First-principles data

With r2SCAN, we obtain for TaVRu (#107) a density of states at the Fermi level of 0.63 per eV per atom.